First-principles data

DFT-PBE predicts that CrHfTaO6 in Fdd2 has a magnetic moment per formula unit of 0.00 μB. DFT-r2SCAN gives ScTi2Pd3 in Cmmm a magnetic moment of 0.23 μB/formula unit. r2SCAN+U gives UO2 in Fm-3m a magnetic moment of 0.00 μB/formula unit. DFT-r2SCAN gives V2MoSnH in Ama2 a net magnetic moment of 0.00 μB/formula unit. DFT-r2SCAN predicts that Sr5CuIr4O18 in P1 has a magnetic moment per formula unit of 0.00 μB. WC predicts that Fe5PtPdNi3 in Amm2 (remark: another spin order may be lower) has a total spin moment of 16.27 μB/formula unit. DFT-r2SCAN predicts that Ru2P in Pnma has a net magnetic moment of 0.00 μB/formula unit. r2SCAN+U gives Ca4FeGa3O10 in P21/c a total magnetic moment per formula unit of 0.00 μB. SCAN gives rutile MoO2 a magnetic moment of 2.00 μB per formula unit. DFT-r2SCAN predicts that NaCoS2 in I4/mcm has a net magnetic moment of 0.00 μB/formula unit. r2SCAN+rVV10 gives Li2BaGeSe4 in I-42m a magnetic moment of 0.00 μB per formula unit. DFT-r2SCAN gives SrZn2Al2 in I4/mmm a net moment of 0.00 μB/formula unit.